Computed values

Crystal & Space group & Theory & Result \\
\hline
orthorhombic LiTl2VCl5 & Cmc2_1, orthorhombic & r2SCAN+U+rVV10 & Vzz at the Li nucleus 0.103 ×10²¹ V/m²; ηQ(Li) 0.63; magnitude of CQ(Li) 0.100 MHz; highest-frequency Li NQR line 0.053 MHz; Vzz at the V nucleus -1.43 ×10²¹ V/m²; ηQ(V) 0.71 \\
orthorhombic Sc2ZnN & Cmcm, orthorhombic & r2SCAN & Vzz at the Zn nucleus 6.90 ×10²¹ V/m²; ηQ(Zn) 0.00; magnitude of CQ(Zn) 20.4 MHz; highest-frequency Zn NQR line 6.11 MHz; Vzz at the N nucleus 0.44 ×10²¹ V/m²; ηQ(N) 0.27 \\
monoclinic Na2TlCeSe4 & P2/m, monoclinic & r2SCAN+rVV10 & Vzz at the Tl nucleus 9.12 ×10²¹ V/m²; ηQ(Tl) 0.23 \\
trigonal ScAg3Zn8 & P3m1, trigonal & r2SCAN & Vzz at the Sc nucleus -1.07 ×10²¹ V/m²; ηQ(Sc) 0.00; magnitude of CQ(Sc) 5.70 MHz; highest-frequency Sc NQR line 1.22 MHz \\
monoclinic Au5Sn2Sb2 & C2/m, monoclinic & r2SCAN+rVV10 & Vzz at the Sn nucleus -12.9 ×10²¹ V/m²; ηQ(Sn) 0.80; Vzz at the Sb nucleus 11.8 ×10²¹ V/m²; ηQ(Sb) 0.42; magnitude of CQ(Sb) 155 MHz; highest-frequency Sb NQR line 45.1 MHz \\
Cr2PSe6 & P-31m & r2SCAN+rVV10 & Vzz at the Se nucleus 22.3 ×10²¹ V/m²; ηQ(Se) 0.05 \\
monoclinic LaZn3Si2 & C2/m, monoclinic & r2SCAN & Vzz at the La nucleus 3.64 ×10²¹ V/m²; ηQ(La) 0.79; magnitude of CQ(La) 18.1 MHz; highest-frequency La NQR line 3.63 MHz \\
tetragonal CaPd2Al2 & P4/nmm, tetragonal & r2SCAN & Vzz at the Ca nucleus 0.80 ×10²¹ V/m²; ηQ(Ca) 0.00; magnitude of CQ(Ca) 0.791 MHz; highest-frequency Ca NQR line 0.169 MHz \\